First-principles data

At the r2SCAN+rVV10 level, strontium indium selenide (SrInSe2) (space group #123) shows an elastic constant (C11) of 83.4 GPa, an elastic constant (C12) of 39.9 GPa, an elastic constant (C13) of 28.7 GPa, an elastic constant (C33) of 95.5 GPa, an elastic constant (C44) of 13.2 GPa and an elastic constant (C66) of 35.6 GPa. At the r²SCAN level, Ba4AgInO (space group Cmcm) shows a quadrupole coupling size (O) of 1.53 MHz and a highest NQR line (O) of 0.458 MHz. According to r2SCAN+U, magnesium manganese oxide (Mg2Mn3O8) (space group #160) has a formation energy of -2.21 eV per atom. According to r²SCAN, indium sulfide (InS) (space group #160) (remark: signs depend on the cell's orientation) has a Pockels coefficient (r33) of 20.1 pm/V, a Pockels coefficient (r22) of -4.80 pm/V, a Pockels coefficient (r51) of 2.88 pm/V and a Pockels coefficient (r13) of -1.11 pm/V.